crystal	symmetry	system	functional	result
ordered In₀.₅Sc₀.₅BN₂	P3m1	constrained to the InAlB₂N₄ lattice	hybrid DFT (HSE06)	calculated smallest direct gap 2.732 eV; median optical transition energy E_med 9.071 eV
CsY₂TlSe₄	P6̄m2	-	hybrid DFT (HSE06)	calculated smallest direct gap 3.062 eV